DFT results

DFT (r2SCAN) run on CoSmSi (No. 129) finished: shear modulus G = 48.0 GPa, Young's modulus = 120 GPa, negative ratio of transverse to axial strain = 0.25, calculated density = 7.15 g/cc, K = 78.2 GPa, A^U = 1.6
DFT (PBEsol) run on GaFe₃Ge₂ (No. 191), Bᵢ (q = 0), 36-atom cell, from the pure elements finished: defect formation energy = 2.23 eV
r2SCAN+U run on AgMn(PO4)2 (P-1) (remark: Some of its fitted couplings may be false, so none of these values can be relied on) finished: average spin moment ms per Mn site including the moments it induces = 2 μ_B
DFT (r2SCAN) run on PdNi₃Ti₂HfAs₄ (No. 6) (remark: metallic, and in good metals electrons carry most of the heat) finished: bulk-to-shear modulus ratio = 2.11, longitudinal elastic wave velocity (vl) = 5.34 km/s, shear wave velocity = 2.88 km/s, Debye velocity = 3.21 km/s, Debye temp. = 384 K, κL,min = 1.0 W m-1 K-1
r2SCAN+rVV10 with HSE06 band edges run on GaSe/PtTe₂ heterobilayer finished: conduction band lineup (GaSe measured from PtTe₂) = 0.532 eV
DFT (r2SCAN) run on YIr3Si2 (P6/mmm) finished: bulk modulus K = 225 GPa
DFT (r2SCAN) run on Ag₂GeP₂ (No. 122) finished: Fermi-level density of states = 0.005 per eV per atom
DFT (r2SCAN) run on ZnCaGe (No. 187) finished: ħω_p = 2.2 eV, ⟨v_F²⟩^(1/2) = 0.36 ×10⁶ m/s, spin-summed Fermi-level DOS = 0.32 per eV per atom, electron–phonon coupling constant λ = 0.50, transport electron-phonon coupling constant = 0.57, phonon energy at which the cumulative transport electron-phonon coupling reaches half its total = 10 meV
DFT (r2SCAN) run on Ti₄Sb₂P (No. 55) finished: Ti 3d PDOS at EF (states/eV/Ti atom) = 1.25, Sb 5s PDOS at EF (states/eV/Sb atom) = 0.005, Sb 5p PDOS at EF (states/eV/Sb atom) = 0.083, P 3p PDOS at EF (states/eV/P atom) = 0.058
DFT (r2SCAN) run on Fe₆TaP₄ (No. 187) finished: average Bader volume of Ta = 13.4 Å^3, average Bader volume of Fe = 9.8 Å^3, average Bader volume of P = 14.0 Å^3
DFT (r2SCAN) run on Zn₉Au₃La (No. 12) finished: electric field gradient Vzz at La = 6.67 ×10²¹ V/m², asymmetry parameter η of the La EFG tensor = 0.24, absolute value of the nuclear quadrupole coupling constant of lanthanum = 33.2 MHz, highest ν_NQR(La) = 7.08 MHz
r2SCAN with HSE06 band edges run on AlAgP₂S₆ (No. 43), V_Al (remark: further charges may be stable) finished: E_ZPL (electron capture, initial charge 0) = 2.06 eV, relaxation energy for electron capture in charge state 0 = 0.40 eV, mean energy of the phonons coupled to electron capture by a center of charge 0 = 44 meV, classical CC-diagram barrier to nonradiative electron trapping by a defect of charge 0 = 1.74 eV, free-to-bound emission peak (radiative electron capture, initial q = 0) = 1.66 eV, full width at half maximum of the emission band at 300 K for electron capture at charge 0 = 0.38 eV
DFT (r2SCAN) run on HoHO (No. 216) (remark: signs depend on the cell's orientation) finished: ionic Pockels tensor component r41^ion = -1.80 pm/V
r2SCAN+rVV10 run on Rb2PtAs2 (Cmcm) finished: shear modulus G = 12.2 GPa, Young's modulus = 31.2 GPa, negative ratio of transverse to axial strain = 0.29, calculated density = 5.73 g/cc, K = 23.9 GPa, A^U = 0.68
DFT (r2SCAN) run on Pt₂Rh₃Fe₄ (No. 12) finished: ΔHf = -0.20 eV per atom
DFT (r2SCAN) run on lithiowodginite (Ta₃LiO₈) finished: ⟨ε∞⟩ = 4.70, average static dielectric constant = 25.5, average polar optical phonon (POP) energy = 83 meV, mean energy of the phonon modes ⟨Eph⟩ = 47 meV
DFT (r2SCAN) run on Sc₂KF₇ (No. 65), V_K (q = 0), K-rich finished: formation energy before relaxation = 8.02 eV, change in net magnetisation = 1 μ_B
r2SCAN+rVV10 run on PaHg₃Cl₆ (No. 12) finished: plasma energy = 2.98 eV, rms band velocity at the Fermi level = 13.9 ×10⁵ m/s, ρ0λ product = 76.4 ×10⁻¹⁶ Ω m², minimum plasma energy ħω_p = 0.12 eV, max. plasma freq. = 5.16 eV, resistivity scaling figure of merit ρλ for the best axis = 25.5 ×10⁻¹⁶ Ω m²
GW (G₀W₀@r2SCAN) run on Sc₂Ba₂O₅ (No. 55) finished: calculated Eg^dir = 4.72 eV, quasiparticle weight at the valence band maximum = 0.75, Z(CBM) = 0.82, calculated E_gap with SO coupling = 4.59 eV, calculated minimum direct band gap with spin-orbit coupling = 4.72 eV
r2SCAN+rVV10 run on monoclinic NbTe₂ (No. 12) finished: reflectivity (450 nm) = 41 %, reflectivity (550 nm) = 41 %, reflectivity (633 nm) = 42 %, reflectivity (650 nm) = 43 %
DFT (r2SCAN) run on PtLi₂Sb (No. 216) finished: Pt 5d electron count per atom (filled states) = 9.3, occupied Pt 5d band center relative to the Fermi level = -3.29 eV, Sb 5s electron count per atom (filled states) = 1.6, occupied Sb 5s band center relative to the Fermi level = -10.20 eV, Sb 5p electron count per atom (filled states) = 4.0, occupied Sb 5p band center relative to the Fermi level = -3.67 eV
DFT (r2SCAN) run on WY₃N₅ (No. 11) finished: volume per atom = 15.0 Å^3/atom
HSE06 with spin–orbit coupling run on Ga4TiO8 (C2/m), holes (remark: The holes are so heavy that they may hop rather than move in bands, which the calculation assumes) finished: highest power factor normalised by the relaxation time at 300 K = 8.8 ×10¹⁰ W/(m K² s), highest power factor normalised by the relaxation time at 600 K = 23 ×10¹⁰ W/(m K² s), highest power factor normalised by the relaxation time at 900 K = 33 ×10¹⁰ W/(m K² s)
DFT (r2SCAN) run on HfLaO₂N (No. 24) finished: absolute value of the nuclear quadrupole coupling constant of hafnium = 1039 MHz, highest ν_NQR(Hf) = 209 MHz, electric field gradient Vzz at N = -2.87 ×10²¹ V/m², asymmetry parameter η of the N EFG tensor = 0.04, absolute value of the nuclear quadrupole coupling constant of nitrogen = 1.42 MHz, highest ν_NQR(N) = 1.08 MHz